r2SCAN+U predicts that Ag3MnF8 (#21) has a saturation magnetization of 0.12 T and a spin polarisation at the Fermi level of 97 %.
r²SCAN gives Ti6Al2N (#139) a saturation magnetization of 0.065 T and a spin polarisation at the Fermi level of -48 %.
r²SCAN gives Y4Fe3IrSi4 (#115) a saturation magnetization of 0.024 T and a spin polarisation at the Fermi level of 34 %.
r2SCAN+rVV10 gives Ca6RhPd (#12) a saturation magnetization of 0.007 T and a spin polarisation at the Fermi level of -2 %.
r²SCAN predicts that Li4Pu3ZrSe8 (#166) has a saturation magnetization of 0.50 T and a spin polarisation at the Fermi level of 100 %.
r2SCAN+rVV10 gives AcAlI (P-3m1) a saturation magnetization of 0.027 T and a spin polarisation at the Fermi level of -40 %.
r2SCAN+U+rVV10 predicts that RbMoCl6 (#15) has a saturation magnetization of 0.056 T.
r2SCAN+rVV10 predicts that C15H11MnN12 (#2) has a saturation magnetization of 0.11 T.
r²SCAN predicts that Fe5PdPt6 (#65) has a saturation magnetization of 1.31 T and a spin polarisation at the Fermi level of -48 %.
r²SCAN predicts that EuMgAg5 (I-4m2) has a saturation magnetization of 0.59 T and a spin polarisation at the Fermi level of 23 %.
r2SCAN+rVV10 gives CoSc6I10 (P-1) a saturation magnetization of 0.021 T.
r2SCAN+U predicts that MnCr2MoO8 (#65) has a saturation magnetization of 0.87 T and a spin polarisation at the Fermi level of 100 %.